First-principles data

NbCo2B2 (niobium cobalt boride) in P2_1/m, #11 by r2SCAN meta-GGA => unscreened plasma energy of free electrons 3.12 eV, least unscreened plasma energy over polarisations 2.65 eV, lowest plasmon 21.68 eV, sunlight absorbed by an opaque piece 42 %, daylight through a 10 nm film 19 %, width of hyperbolic range 0.00 eV
YbAl2Ge2 (ytterbium aluminum germanide) in P-3m1, #164 by r2SCAN meta-GGA => unscreened plasma energy of free electrons 2.71 eV, least unscreened plasma energy over polarisations 1.84 eV, lowest plasmon 15.24 eV, sunlight absorbed by an opaque piece 58 %, daylight through a 10 nm film 30 %, width of hyperbolic range 0.00 eV
ScZnSi (scandium zinc silicide) in P6_3/mmc, #194 by r2SCAN meta-GGA => unscreened plasma energy of free electrons 4.57 eV, least unscreened plasma energy over polarisations 4.07 eV, lowest plasmon 15.76 eV, sunlight absorbed by an opaque piece 46 %, daylight through a 10 nm film 23 %, width of hyperbolic range 0.00 eV
intermetallic MgNi2In2 in Pmmn, #59 by r2SCAN meta-GGA => unscreened plasma energy of free electrons 5.93 eV, least unscreened plasma energy over polarisations 5.27 eV, lowest plasmon 12.69 eV, plasmonic quality −ε1/ε2 at 633 nm 0.67, sunlight absorbed by an opaque piece 35 %, daylight through a 10 nm film 44 %
intermetallic LaY4Pd5 in P4/mmm, #123 by r2SCAN meta-GGA => unscreened plasma energy of free electrons 5.19 eV, least unscreened plasma energy over polarisations 4.02 eV, lowest plasmon 11.12 eV, plasmonic quality −ε1/ε2 at 633 nm 0.44, sunlight absorbed by an opaque piece 40 %, daylight through a 10 nm film 43 %
SrRh2Zn in R-3m by r2SCAN meta-GGA => unscreened plasma energy of free electrons 2.56 eV, least unscreened plasma energy over polarisations 1.27 eV, lowest plasmon 6.38 eV, sunlight absorbed by an opaque piece 48 %, daylight through a 10 nm film 37 %, width of hyperbolic range 0.00 eV
intermetallic IrPd2Al2 in Cmmm, #65 by r2SCAN meta-GGA => unscreened plasma energy of free electrons 5.50 eV, least unscreened plasma energy over polarisations 5.12 eV, lowest plasmon 19.61 eV, plasmonic quality −ε1/ε2 at 633 nm 0.12, sunlight absorbed by an opaque piece 43 %, daylight through a 10 nm film 30 %
Zr2Co6C in Fm-3m by r2SCAN meta-GGA => unscreened plasma energy of free electrons 2.46 eV, lowest plasmon 11.53 eV, sunlight absorbed by an opaque piece 43 %, daylight through a 10 nm film 14 %, mean interband ε2 from 800 to 2500 nm 30
SrMgSb2 (strontium magnesium antimonide) in I4/mmm, #139 by r2SCAN+rVV10 => unscreened plasma energy of free electrons 3.64 eV, least unscreened plasma energy over polarisations 0.24 eV, lowest plasmon 12.83 eV, sunlight absorbed by an opaque piece 54 %, daylight through a 10 nm film 67 %, width of hyperbolic range 1.39 eV
Heusler Rh2MnSn in Fm-3m by r2SCAN meta-GGA => unscreened plasma energy of free electrons 4.86 eV, lowest plasmon 6.14 eV, sunlight absorbed by an opaque piece 49 %, daylight through a 10 nm film 31 %, mean interband ε2 from 800 to 2500 nm 19
SrCa6Ag2 in C2/m by r2SCAN meta-GGA => unscreened plasma energy of free electrons 3.33 eV, least unscreened plasma energy over polarisations 3.04 eV, lowest plasmon 3.92 eV, width of clear window above plasmon 0.00 eV, plasmonic quality −ε1/ε2 at 633 nm 1.9, sunlight absorbed by an opaque piece 25 %
intermetallic Pd6Zn in R-3m, #166 by r2SCAN meta-GGA => unscreened plasma energy of free electrons 4.51 eV, least unscreened plasma energy over polarisations 4.35 eV, plasmonic quality −ε1/ε2 at 633 nm 0.57, sunlight absorbed by an opaque piece 30 %, daylight through a 10 nm film 26 %, width of hyperbolic range 0.00 eV
intermetallic Ag3Sn4 in C2/m, #12 by r2SCAN meta-GGA => unscreened plasma energy of free electrons 6.47 eV, least unscreened plasma energy over polarisations 6.02 eV, lowest plasmon 12.07 eV, plasmonic quality −ε1/ε2 at 633 nm 1.2, sunlight absorbed by an opaque piece 21 %, daylight through a 10 nm film 20 %
filled skutterudite LaRu4As12 in Im-3 by r2SCAN meta-GGA => unscreened plasma energy of free electrons 1.62 eV, lowest plasmon 18.23 eV, sunlight absorbed by an opaque piece 55 %, daylight through a 10 nm film 21 %, mean interband ε2 from 800 to 2500 nm 6.4
intermetallic LaPdPt2Ga2 in Cmmm, #65 by r2SCAN meta-GGA => unscreened plasma energy of free electrons 5.41 eV, least unscreened plasma energy over polarisations 3.67 eV, lowest plasmon 12.98 eV, plasmonic quality −ε1/ε2 at 633 nm 0.21, sunlight absorbed by an opaque piece 40 %, daylight through a 10 nm film 35 %
intermetallic SrRhIrSn2 in P4/nmm, #129 by r2SCAN meta-GGA => unscreened plasma energy of free electrons 3.77 eV, least unscreened plasma energy over polarisations 2.34 eV, lowest plasmon 12.40 eV, plasmonic quality −ε1/ε2 at 633 nm 0.47, sunlight absorbed by an opaque piece 40 %, daylight through a 10 nm film 36 %
intermetallic Co3PtAl4 in P4/mmm, #123 by r2SCAN meta-GGA => unscreened plasma energy of free electrons 4.93 eV, least unscreened plasma energy over polarisations 3.97 eV, lowest plasmon 20.22 eV, plasmonic quality −ε1/ε2 at 633 nm 0.01, sunlight absorbed by an opaque piece 47 %, daylight through a 10 nm film 34 %
NaCl-type NdSe by r2SCAN+rVV10 => unscreened plasma energy of free electrons 6.42 eV, lowest plasmon 2.59 eV, width of clear window above plasmon 0.04 eV, plasmonic quality −ε1/ε2 at 633 nm 3.1, sunlight absorbed by an opaque piece 29 %, daylight through a 10 nm film 83 %
HfPS in Immm, #71 by r2SCAN meta-GGA => unscreened plasma energy of free electrons 1.88 eV, least unscreened plasma energy over polarisations 0.82 eV, lowest plasmon 20.75 eV, sunlight absorbed by an opaque piece 62 %, daylight through a 10 nm film 47 %, width of hyperbolic range 0.33 eV
Ca2Pd6BiSb in C2/m by r2SCAN meta-GGA => unscreened plasma energy of free electrons 3.74 eV, least unscreened plasma energy over polarisations 2.86 eV, lowest plasmon 10.39 eV, plasmonic quality −ε1/ε2 at 633 nm 0.41, sunlight absorbed by an opaque piece 41 %, daylight through a 10 nm film 28 %
Nb3AuN (niobium gold nitride) in Cmcm, #63 by r2SCAN meta-GGA => unscreened plasma energy of free electrons 3.06 eV, least unscreened plasma energy over polarisations 2.55 eV, lowest plasmon 16.13 eV, sunlight absorbed by an opaque piece 41 %, daylight through a 10 nm film 18 %, width of hyperbolic range 0.00 eV
Mg4PdCu3 in P4/mmm by r2SCAN meta-GGA => unscreened plasma energy of free electrons 8.03 eV, least unscreened plasma energy over polarisations 7.91 eV, lowest plasmon 11.95 eV, plasmonic quality −ε1/ε2 at 633 nm 1.2, sunlight absorbed by an opaque piece 18 %, daylight through a 10 nm film 29 %
Sr2Pd4CuSb3 (strontium palladium copper antimonide) in P-4m2, #115 by r2SCAN meta-GGA => unscreened plasma energy of free electrons 4.21 eV, least unscreened plasma energy over polarisations 3.45 eV, lowest plasmon 12.56 eV, plasmonic quality −ε1/ε2 at 633 nm 0.26, sunlight absorbed by an opaque piece 45 %, daylight through a 10 nm film 43 %
intermetallic NbMnIr2 in P4/mmm, #123 by r2SCAN meta-GGA => unscreened plasma energy of free electrons 3.94 eV, least unscreened plasma energy over polarisations 3.52 eV, lowest plasmon 14.09 eV, sunlight absorbed by an opaque piece 40 %, daylight through a 10 nm film 12 %, width of hyperbolic range 0.00 eV
intermetallic SrPtBi2 in Cmmm, #65 by r2SCAN+rVV10 => unscreened plasma energy of free electrons 3.04 eV, least unscreened plasma energy over polarisations 2.68 eV, lowest plasmon 10.40 eV, sunlight absorbed by an opaque piece 47 %, daylight through a 10 nm film 30 %, width of hyperbolic range 0.00 eV
Ru2MnAl in P4/mmm by r2SCAN meta-GGA => unscreened plasma energy of free electrons 4.82 eV, least unscreened plasma energy over polarisations 4.64 eV, lowest plasmon 20.02 eV, plasmonic quality −ε1/ε2 at 633 nm 0.03, sunlight absorbed by an opaque piece 41 %, daylight through a 10 nm film 24 %
Ti4Ge3Si in P2_1/m, #11 by r2SCAN meta-GGA => unscreened plasma energy of free electrons 2.16 eV, least unscreened plasma energy over polarisations 2.08 eV, lowest plasmon 18.55 eV, sunlight absorbed by an opaque piece 46 %, daylight through a 10 nm film 28 %, width of hyperbolic range 0.00 eV
Hf2AsPS2 in Imm2 by r2SCAN meta-GGA => unscreened plasma energy of free electrons 1.74 eV, least unscreened plasma energy over polarisations 0.77 eV, lowest plasmon 20.67 eV, sunlight absorbed by an opaque piece 59 %, width of hyperbolic range 0.33 eV
intermetallic Sc2Ni2Ga in Cmmm, #65 by r2SCAN meta-GGA => unscreened plasma energy of free electrons 4.74 eV, least unscreened plasma energy over polarisations 2.77 eV, lowest plasmon 14.21 eV, plasmonic quality −ε1/ε2 at 633 nm 0.26, sunlight absorbed by an opaque piece 40 %, daylight through a 10 nm film 28 %
Mn3CP in Cmcm, #63 by r2SCAN meta-GGA => unscreened plasma energy of free electrons 1.91 eV, least unscreened plasma energy over polarisations 1.66 eV, lowest plasmon 21.37 eV, sunlight absorbed by an opaque piece 45 %, daylight through a 10 nm film 23 %, width of hyperbolic range 0.00 eV
CaAu6Sb2 (calcium gold antimonide) in C2/m, #12 by r2SCAN meta-GGA => unscreened plasma energy of free electrons 4.21 eV, least unscreened plasma energy over polarisations 3.50 eV, lowest plasmon 11.04 eV, plasmonic quality −ε1/ε2 at 633 nm 0.27, sunlight absorbed by an opaque piece 39 %, daylight through a 10 nm film 24 %
intermetallic Y3Zn4Ga2 in C2/m, #12 by r2SCAN meta-GGA => unscreened plasma energy of free electrons 4.44 eV, least unscreened plasma energy over polarisations 4.13 eV, lowest plasmon 13.84 eV, plasmonic quality −ε1/ε2 at 633 nm 0.48, sunlight absorbed by an opaque piece 43 %, daylight through a 10 nm film 43 %